DFT results

DFT (LDA) run on gallium antimonide (P2/m) finished: DOS within ~0.2 eV of EF = 0.458 states/eV per atom, average Fermi velocity = 10.33 10⁵ m/s
DFT-r2SCAN run on Ir2Ga5 (C2/c) finished: average volume per atom = 16.2 Å3/atom
r2SCAN+U+rVV10 run on TiNb3O6 (R-3) finished: calculated Eg (direct) = 0.95 eV
DFT-r2SCAN run on MgWRh6 (P4/mmm) finished: D(EF) with spin-orbit interaction = 0.82 per eV per atom, atomization energy per atom with SOC = 5.40 eV/atom
DFT-r2SCAN run on AgNiSe2 (R-3m) finished: heat of formation = -0.21 eV/atom
r2SCAN+rVV10 run on HgCd3Se4 (P-43m) finished: average net Bader charge per Hg atom = 0.44 e, average net Bader charge per Cd atom = 0.81 e, average net Bader charge per Se atom = -0.72 e
DFT-r2SCAN run on MgHg2Zn2O5 (R3m) finished: average volume per atom = 13.7 Å3/atom
DFT-r2SCAN run on FePt2 (Immm) finished: interband ε2 at 0.5 eV = 37, interband ε2 at 0.75 eV = 30, interband ε2 at 1 eV = 33, interband ε2 at 1.25 eV = 36, interband ε2 at 1.5 eV = 38, interband ε2 at 2 eV = 31
DFT-r2SCAN run on Fe6NiPt (Cmmm) finished: worst-axis ρ0λ = 12.6 ×10⁻¹⁶ Ω m², degree of transport spin polarisation = 77 %
r2SCAN+rVV10 run on Ba2GaSbS5 (Pnma), T/K = 300 finished: cutoff frequency for 50% of the phonon heat transport in 100 nm grains = 36 cm^-1, cutoff frequency for 90% of the phonon heat transport in 100 nm grains = 80 cm^-1
SevenNet-0+D3(BJ) (machine-learned potential) run on Sc2BiSbTe6 (Pm), 2D form, 2L finished: cleavage energy Ecl = 0.46 J m-2
WC run on In5GaTe8 (I-4) finished: calculated energy band gap = 0.00 eV
DFT-r2SCAN run on Na3Zn4F12 (Im-3) finished: Zn 3d PDOS per atom integrated over occupied states = 9.9, DOS-weighted average of E − EF over occupied Zn 3d states = -3.60 eV, F 2p PDOS per atom integrated over occupied states = 5.8, DOS-weighted average of E − EF over occupied F 2p states = -2.51 eV
DFT-r2SCAN run on K2SnO2 (P212121), at 300 K finished: κL along a = 1.3 W/m·K, κph ∥ b = 1.2 W/m·K, κL,c = 0.79 W/m·K
DFT-r2SCAN run on ScAuGa2 (Cmcm) finished: perceptual lightness L* = 79, color coordinate a* = 1, CIELAB yellow-blue coordinate b* = 0.00, CIE 1976 a,b chroma = 1
r2SCAN+rVV10 run on C8H10Cl2O2Ru (P-1) finished: C45 = 6.4 GPa, C46 = -1.4 GPa, C56 = -0.6 GPa
DFT-r2SCAN run on MnAu4 (Immm) finished: main component Vzz of the EFG tensor at Mn = -0.62 ×10²¹ V/m², asymmetry parameter of the electric field gradient at Mn = 0.24, magnitude of CQ(Mn) = 4.93 MHz, frequency of the uppermost Mn NQR line = 1.46 MHz
DFT (LDA) run on Y8Sb3Te4 (C2/m), Se on the Te site (SeTe) (site 3 of 3), 1/8 substitution finished: DOS within ~0.4 eV of EF = 0.491 states/eV per atom
PET-OMat-S (machine-learned potential) run on Cs2HgBr (Cmcm) finished: heat of formation = -1.07 eV/atom
r2SCAN+U run on Ga2AlVO6(110) surface (C2/c), O termination above V finished: energy of occupied surface states above the valence band maximum = 0.65 eV, direction-averaged surface stress (tensile positive) = 0.8 N/m
DFT-PBEsol run on YZr3 (P4/mmm) finished: lowest Γ-point phonon frequency excluding acoustic modes (imaginary reported as negative) = 65.83 cm^-1
r2SCAN, against HSE06's band edges run on ordered Zr0.75Ti0.25O2 (I-42m), interstitial Zn atom (Zn_i) finished: depth ΔE of the deepest defect level from the closer of Ec and Ev = 1.08 eV
r2SCAN+U run on Sr3LaCr2Mo2O12 (Pm) finished: Mo 4d PDOS per atom integrated over occupied states = 3.7, centre of gravity of the occupied Mo 4d states with respect to the top of the valence band = -4.80 eV, O 2p PDOS per atom integrated over occupied states = 5.0, centre of gravity of the occupied O 2p states with respect to the top of the valence band = -4.12 eV
r2SCAN+rVV10 run on Ag2MgSnSe4 (I-42m) finished: bulk modulus B = 52 GPa
r2SCANh run on PbMg7Hg8O16 (C2/m) finished: ε∞ = 4.84, lowest Γ-point optical vibrational wavenumber = 31 cm^-1, highest zone-centre phonon wavenumber with the longitudinal-optical (LO) correction = 743 cm^-1
DFT-r2SCAN run on Sc5Zn4In (P4/mmm) finished: Sc 3d PDOS per atom integrated over occupied states = 2.1, DOS-weighted average of E − EF over occupied Sc 3d states = -1.57 eV, Zn 3d PDOS per atom integrated over occupied states = 9.9, DOS-weighted average of E − EF over occupied Zn 3d states = -7.27 eV, In 5s PDOS per atom integrated over occupied states = 1.2, DOS-weighted average of E − EF over occupied In 5s states = -5.96 eV
DD-RSH-CAM run on RbLiCdS2 (I-4m2), neutral Li-on-Cd antisite (LiCd), 25 atoms per supercell (remark: doubtful: the moment doesn't fit the electron count, so bands are partly filled on this k-mesh) finished: calculated largest gap near EF = 3.563 eV, calculated E_gap (HOMO-LUMO) = 0.000 eV, total magnetization of the cell = 0.750 μB, largest atomic spin magnetic moment = 0.077 μB
DFT-PBEsol run on Ag2HgGeTe4 (I-42m) (remark: doubtful: two programs disagree under PBEsol) finished: lattice thermal conductivity parallel to c (300 K) = 1.152 W/m·K
PET-MAD-S 1.6 (machine-learned potential) run on ordered ZnS0.25Se0.5Te0.25 (Pmm2) (remark: without LO-TO splitting) finished: highest phonon wavenumber at q = 0 (without LO–TO splitting) = 297 cm^-1
perturbation theory (r2SCAN) run on Sr3BN3 (P4/mmm), temperature: 900, bands: hse06, carriers: electrons, doping: 19 finished: ε∞ used in AMSET = 5.1
r2SCAN+U+rVV10 run on Rb2NaMnI6 (R-3m) finished: magnitude of the Mn spin magnetic moment with spin-orbit coupling = 4.42 μB
DFT-HSE06 run on wurtzite ZnO (P63mc), Al on Zn's site next to Ga on Zn's site finished: association energy (EF at the VBM, positive = bound) = -0.59 eV, association energy (EF at midgap, positive = bound) = -0.59 eV, association energy (EF at the CBM, positive = bound) = -0.59 eV, association energy (neutral pair from neutral constituents, positive = bound) = -0.59 eV